When tetragonal Y5Ni2Bi in #140 is calculated with DFT-PBE, the volume of the conventional unit cell is 804.6 Å³ and the number of atoms in the cell is 32.

When tetragonal CaPbTe2 in #123 is calculated with LAK, the volume of the unit cell is 142.8 Å³ and the number of formula units Z is 1.

We ran PET-OMAD-S+D3(BJ) (machine-learned potential) on rhombohedral BiSbSeTe2 in #160 and found that its unit cell volume (hexagonal axes) is 433.1 Å³ and its number of formula units Z is 3.

When ζ-Ti4N3 is calculated with DFT-r2SCAN, the unit cell volume (hexagonal axes, 21 atoms) is 224.1 Å³ and the volume per atom is 10.67 Å³.

When tetragonal PdSe in #131 is calculated with DFT-r2SCAN, the cell volume is 87.49 Å³, the number of formula units Z is 2 and the volume per atom is 21.87 Å³.

When MnFeZn6 in P4/mmm is calculated with DFT-r2SCAN, the unit cell volume is 107.5 Å³ and the number of formula units Z is 1.

When rhombohedral NiZnSe2 in #166 is calculated with PET-OMat-S (machine-learned potential), the unit cell volume (hexagonal axes, Z = 3) is 208.6 Å³.

We ran MACE-MPA-0 (machine-learned potential) on trigonal Cd3S2Te in #164 and found that its conventional cell volume is 140.3 Å³ and its number of formula units Z is 1.

When cubic Tl3Se4 in #227 is calculated with DFT-r2SCAN, the unit-cell volume is 1697 Å³, the number of formula units Z is 8 and the volume per atom is 30.31 Å³.

We ran DFT-r2SCAN on orthorhombic Y2ThNi2 in #58 and found that its cell volume V is 466.4 Å³ and its number of atoms in the cell is 20.

We ran DFT-r2SCAN on AgPd3S4 in P42/m and found that its volume of the unit cell (16 atoms) is 292.8 Å³.

When rhombohedral Rh in #166 is calculated with DFT-r2SCAN, the unit-cell volume (hexagonal axes, 9 atoms) is 123.8 Å³.

We ran r2SCAN+U on triclinic V4(P4O13)(PO4)(P2O7) in #2 and found that its unit-cell volume is 878.5 Å³, its number of formula units Z is 2 and its volume per atom is 12.55 Å³.

When D024 ZrPd3 in P63/mmc is calculated with DFT-PBE, the unit-cell volume (16 atoms) is 261.4 Å³.

We ran PET-OMat-S (machine-learned potential) on orthorhombic Ga3NAsSb in #44 and found that its cell volume (12 atoms) is 250.8 Å³.

We ran DFT (LDA) on Se in C2/m and found that its cell volume (4 atoms) is 100.7 Å³.

When cubic InSb7 in #229 is calculated with DFT-r2SCAN, the conventional cell volume (16 atoms) is 431.7 Å³.

We ran DFT-r2SCAN on tetragonal MgCu4Sb2 in #136 and found that its cell volume V (Z = 2) is 245.4 Å³ and its volume per atom is 17.53 Å³.

When rhombohedral Sr2AgRuO6 in #146 is calculated with DFT-r2SCAN, the cell volume V (hexagonal axes) is 396.6 Å³, the number of formula units Z is 3 and the volume per atom is 13.22 Å³.

We ran revTPSS on hexagonal Pt4PbSb3 in #194 and found that its unit-cell volume is 338.7 Å³, its number of atoms in the cell is 16 and its volume per atom is 21.17 Å³.

When monoclinic Sr13Sn5Te18 in #8 is calculated with r2SCAN+rVV10, the unit cell volume is 2596 Å³ and the number of formula units Z is 2.

When cubic Ir in #227 is calculated with DFT-PBE, the volume of the conventional unit cell (24 atoms) is 375.1 Å³ and the volume per atom is 15.63 Å³.

When Na in Im-3m is calculated with PET-OMat-S (machine-learned potential), the volume of the conventional unit cell (2 atoms) is 73.87 Å³ and the volume per atom is 36.93 Å³.

When orthorhombic SrCuF4 in #63 is calculated with DFT-PBEsol, the unit cell volume is 324.5 Å³ and the number of atoms in the cell is 24.